{"formula": "NaLa3CdO6", "sg": "R-3c", "case": "compare: mixture", "xc": "RPBE against the same mixture", "energy in RPBE above the mixture of its competing phases [meV per atom]": 67}